| compound | symmetry | system | theory | electronic heat capacity coefficient γ [mJ/(mol K²)] |
|---|---|---|---|---|
| LaTiGe | P4/nmm | (100) surface, 4.1 Å film | PBEsol+DMFT | 31.08 |
| MoAu3 | Pmmn | - | PBEsol+DMFT | 25.452 |
| CaTi₂Pt₃ | No. 123 | - | PBEsol+DMFT | 16.584 |
| VSe (vanadium(II) selenide) | No. 62 | - | PBEsol+DMFT | 3.694 |
| ordered Hf₀.₅Ti₀.₅Au | No. 99 | - | PBEsol+DMFT | 2.664 |
| Pd₃Ni₁₃ | No. 187 | at p = 10 GPa | PBEsol+DMFT | 328.5 |
| NiZn₂Al | No. 194 | cell parameters taken from PtZn₂Al | PBEsol+DMFT | 2.784 |
| V3C2N | Immm | +1.5% biaxial strain in the (001) plane, other dimensions held | PBEsol+DMFT | 12.498 |